Computed values

When TaTiMo2P4 (Amm2) is calculated with GGA-PBEsol, the cell volume (16 atoms) is 233.5 Å³.
We ran GGA-PBEsol on OsCa2H6 (Fm-3m, #225) and found that its cell volume (36 atoms) is 365.3 Å³.
We ran MACE-MPA-0 (machine-learned potential) on ScLuAl2O6 (I-42m) and found that its cell volume (20 atoms) is 194.7 Å³ and its volume per atom is 9.737 Å³.
When ZrCaO3 (R3c, #161) is calculated with GGA-PBEsol, the cell volume (hexagonal axes, 30 atoms) is 393.0 Å³.
When CuAu-ordered Ga2AsP (P-4m2) is calculated with GFN1-xTB (tight binding), the cell volume is 92.70 Å³ and the number of formula units Z is 1.
We ran GGA-PBEsol on Li2CN2 (I4/mmm, #139) and found that its cell volume is 116.3 Å³ and its number of formula units Z is 2.
When Ir2MgLi2 (I4/mmm, #139) is calculated with r2SCAN+rVV10, the cell volume is 149.2 Å³ and the number of formula units Z is 2.
We ran GFN1-xTB (tight binding) on B4N3P (Imm2, #44) and found that its cell volume is 164.7 Å³, its number of atoms in the cell is 16 and its volume per atom is 10.29 Å³.
We ran SevenNet-0 (machine-learned potential) on NaScF4 (P4/mmm, #123) and found that its cell volume is 72.18 Å³, its number of formula units Z is 1 and its volume per atom is 12.03 Å³.
When Ga4Co5Fe (R-3m, #166) is calculated with r2SCAN meta-GGA, the cell volume (hexagonal axes, Z = 3) is 347.7 Å³.
When Nb6Ta (I4/mmm, #139) is calculated with GGA-PBEsol, the cell volume is 244.8 Å³, the number of formula units Z is 2 and the volume per atom is 17.49 Å³.
When Ga2Al2As2PSb (P2) is calculated with DFT-LDA, the cell volume is 184.1 Å³, the number of formula units Z is 1 and the volume per atom is 23.01 Å³.
When SnMn8Ti11H8 (C2/m, #12) is calculated with r2SCAN meta-GGA, the cell volume (Z = 2) is 663.0 Å³.
We ran GGA-PBEsol on ferroelectric orthorhombic HfO2 and found that its cell volume (12 atoms) is 130.6 Å³ and its volume per atom is 10.89 Å³.
We ran r2SCAN+U on Fe3GeO6 (Cc, #9) and found that its cell volume (80 atoms) is 868.0 Å³.
We ran vdW-DF2 on full-Heusler SnMnPd2 and found that its cell volume (Z = 4) is 291.8 Å³.
When MnCuScGe2 (I-4m2, #119) is calculated with PET-OMat-S (machine-learned potential), the cell volume is 162.5 Å³ and the number of formula units Z is 2.
We ran rev-vdW-DF2 on AlB2As3 (Cmcm, #63) and found that its cell volume (Z = 4) is 486.4 Å³ and its volume per atom is 20.27 Å³.
We ran GGA-PBEsol on Cu2MnSnS4 (Fmm2) and found that its cell volume (Z = 4) is 630.4 Å³ and its volume per atom is 19.70 Å³.
When TaInO4 (Cmcm, #63) is calculated with GGA-PBE, the cell volume (24 atoms) is 371.4 Å³.
We ran DFT-LDA on ZnBaO2 (P4/nmm, #129) and found that its cell volume (Z = 2) is 114.6 Å³ and its volume per atom is 14.33 Å³.
We ran SevenNet-0 (machine-learned potential) on Al2Ga3P2Sb3 (I-4m2, #119) and found that its cell volume (20 atoms) is 515.5 Å³ and its volume per atom is 25.78 Å³.
When TaTlSe4 (P-6m2, #187) is calculated with r2SCAN+D3(BJ), the cell volume is 145.2 Å³ and the number of formula units Z is 1.
When TaTiPd2 (P4mm) is calculated with HSE06 hybrid DFT, the cell volume is 63.75 Å³ and the number of atoms in the cell is 4.
When VCuTl2Se4 (P2/c, #13) is calculated with r2SCAN+rVV10, the cell volume (Z = 2) is 413.6 Å³.
When antiperovskite SnBa3O is calculated with r2SCAN meta-GGA, the cell volume (Z = 1) is 163.2 Å³.
We ran r2SCAN meta-GGA on RuMoTaTi (P4mm, #99) and found that its cell volume is 62.60 Å³ and its number of formula units Z is 1.
When In5N3As2 (C2, #5) is calculated with PET-OMAD-S (machine-learned potential), the cell volume is 393.4 Å³ and the number of atoms in the cell is 20.
We ran GGA-PBEsol on CaRbCsH4 (Cmcm, #63) and found that its cell volume is 600.9 Å³, its number of formula units Z is 4 and its volume per atom is 21.46 Å³.
When GaOF (Pmmn) is calculated with r2SCAN+rVV10, the cell volume is 63.78 Å³, the number of atoms in the cell is 6 and the volume per atom is 10.63 Å³.
We ran optPBE-vdW on La2C2N4ClF (Pm, #6) and found that its cell volume is 155.4 Å³ and its number of formula units Z is 1.
We ran r2SCAN meta-GGA on Ru5Cu2Ag (Cm, #8) and found that its cell volume is 216.6 Å³ and its number of formula units Z is 2.